Calculated properties

Rb2TlIBr2 [P-3m1] by r2SCAN meta-GGA => calculated band gap 3.6 eV
Na1 Pb2 Sb1 Te4 [No. 12] by HSE06 hybrid DFT => calculated band gap 0.9 eV